{"compound": "Rh8Cu", "space_group": "I4/mmm", "system": "+4.5% shear strain between [001] and [100]", "method": "GFN1-xTB (tight binding)", "energy relative to the unstrained structure [meV atom⁻¹]": 4.484, "τ_shear [GPa]": 2.488}
{"compound": "SiN2", "space_group": "Pa-3", "system": "+0.5% uniaxial strain along [110]", "method": "r²SCAN+D3(BJ)", "energy relative to the unstrained structure [meV atom⁻¹]": 0.478, "σ (uniaxial, tension positive) [GPa]": 4.219}
{"compound": "trigonal MgZrTeO₆", "space_group": "P312, trigonal", "system": "(112̄0) plane strained biaxially by +2%", "method": "GGA-PBEsol", "energy relative to the unstrained structure [meV atom⁻¹]": 4.847, "average in-plane stress (tensile positive) [GPa]": 3.030}
{"compound": "zinc-blende aluminum monophosphide", "space_group": "F4̄3m, cubic", "system": "[110]–[001] shear strain: +1.5%", "method": "TM", "energy relative to the unstrained structure [meV atom⁻¹]": 0.874, "τ_shear [GPa]": 0.924}